DFT results

r2SCAN gives Y2Pt4InAl3 (space group P-4m2) an interband ε2 (3 eV) of 8.2 and an interband ε2 (5 eV) of 7.8. r2SCAN gives BaAgO2 (space group P4/mmm) an interband ε2 (3 eV) of 1.6 and an interband ε2 (5 eV) of 1.9. r2SCAN gives LaAuZn3 (space group I4mm) an interband ε2 (3 eV) of 8.7 and an interband ε2 (5 eV) of 7.1. r2SCAN predicts that Ba2Pd5Si4 (space group Fmmm) has an interband ε2 (3 eV) of 6.2 and an interband ε2 (5 eV) of 6.4. r2SCAN gives Sc4HfGa5 (space group P4/mmm) an interband ε2 (0.5 eV) of 37, an interband ε2 (0.75 eV) of 29, an interband ε2 (1 eV) of 32, an interband ε2 (1.25 eV) of 22, an interband ε2 (1.5 eV) of 17 and an interband ε2 (2 eV) of 17. r2SCAN gives CuAuIn2 (space group Amm2) an interband ε2 (3 eV) of 8.1 and an interband ε2 (5 eV) of 3.4. r2SCAN gives Rh6Sn3B2Bi2 (space group P-62m) an interband ε2 (0.5 eV) of 113, an interband ε2 (0.75 eV) of 56, an interband ε2 (1 eV) of 38, an interband ε2 (1.25 eV) of 31, an interband ε2 (1.5 eV) of 24 and an interband ε2 (2 eV) of 16. r2SCAN predicts that Nb2Pd9Bi (space group P4/mmm) has an interband ε2 (0.5 eV) of 66, an interband ε2 (0.75 eV) of 61, an interband ε2 (1 eV) of 41, an interband ε2 (1.25 eV) of 37, an interband ε2 (1.5 eV) of 42 and an interband ε2 (2 eV) of 36. r2SCAN gives YMg2CBi (space group P4/mmm) an interband ε2 (3 eV) of 14 and an interband ε2 (5 eV) of 6.8. r2SCAN gives LaPd7P2 (space group I4/mmm) an interband ε2 (0.5 eV) of 37, an interband ε2 (0.75 eV) of 29, an interband ε2 (1 eV) of 23, an interband ε2 (1.25 eV) of 14, an interband ε2 (1.5 eV) of 14 and an interband ε2 (2 eV) of 17. r2SCAN gives LaMg15 (space group P-6m2) an interband ε2 (0.5 eV) of 161, an interband ε2 (0.75 eV) of 119, an interband ε2 (1 eV) of 76, an interband ε2 (1.25 eV) of 47, an interband ε2 (1.5 eV) of 32 and an interband ε2 (2 eV) of 15. r2SCAN predicts that LaAgGa3 (space group I4mm) has an interband ε2 (0.5 eV) of 55, an interband ε2 (0.75 eV) of 70, an interband ε2 (1 eV) of 37, an interband ε2 (1.25 eV) of 29, an interband ε2 (1.5 eV) of 28 and an interband ε2 (2 eV) of 24. r2SCAN gives Ta5Mo4Au (space group P4/mmm) an interband ε2 (3 eV) of 19 and an interband ε2 (5 eV) of 16. r2SCAN gives Sc6Mg2O (space group Fm-3m) an interband ε2 (3 eV) of 9.1 and an interband ε2 (5 eV) of 4.9. r2SCAN gives CaLaMg2 (space group P4/mmm) an interband ε2 (0.5 eV) of 83, an interband ε2 (0.75 eV) of 66, an interband ε2 (1 eV) of 32, an interband ε2 (1.25 eV) of 21, an interband ε2 (1.5 eV) of 19 and an interband ε2 (2 eV) of 12. r2SCAN gives RhAu4 (space group I4/m) an interband ε2 (3 eV) of 13 and an interband ε2 (5 eV) of 5.5. r²SCAN+rVV10 gives GaBi2 (space group P6/mmm) an interband ε2 (0.5 eV) of 66, an interband ε2 (0.75 eV) of 49, an interband ε2 (1 eV) of 40, an interband ε2 (1.25 eV) of 26, an interband ε2 (1.5 eV) of 32 and an interband ε2 (2 eV) of 13. r2SCAN gives Mg2Pt5GaB2 (space group P4/mbm) an interband ε2 (3 eV) of 10 and an interband ε2 (5 eV) of 6.6. r2SCAN predicts that NiAu5In4 (space group C2/m) has an interband ε2 (0.5 eV) of 112, an interband ε2 (0.75 eV) of 70, an interband ε2 (1 eV) of 40, an interband ε2 (1.25 eV) of 29, an interband ε2 (1.5 eV) of 23 and an interband ε2 (2 eV) of 16. r2SCAN predicts that NbRhPdCu (space group I-4m2) has an interband ε2 (3 eV) of 22 and an interband ε2 (5 eV) of 9.0. r²SCAN+rVV10 predicts that SiBiP (space group P3m1) has an interband ε2 (0.5 eV) of 0.00, an interband ε2 (0.75 eV) of 0.33, an interband ε2 (1 eV) of 0.79, an interband ε2 (1.25 eV) of 0.85, an interband ε2 (1.5 eV) of 1.6 and an interband ε2 (2 eV) of 2.7. r2SCAN gives Au4GaSn (space group Cmc21) an interband ε2 (0.5 eV) of 147, an interband ε2 (0.75 eV) of 100, an interband ε2 (1 eV) of 69, an interband ε2 (1.25 eV) of 45, an interband ε2 (1.5 eV) of 31 and an interband ε2 (2 eV) of 17. r2SCAN gives Zr3O (space group R-3c) an interband ε2 (0.5 eV) of 39, an interband ε2 (0.75 eV) of 41, an interband ε2 (1 eV) of 37, an interband ε2 (1.25 eV) of 31, an interband ε2 (1.5 eV) of 26 and an interband ε2 (2 eV) of 22. r2SCAN gives La2IrPd (space group P21/m) an interband ε2 (0.5 eV) of 26, an interband ε2 (0.75 eV) of 20, an interband ε2 (1 eV) of 19, an interband ε2 (1.25 eV) of 19, an interband ε2 (1.5 eV) of 18 and an interband ε2 (2 eV) of 21.